DFT-LDA run on PtS [F-43m] finished: cell volume V (8 atoms) = 150.3 Å³, volume per atom = 18.79 Å³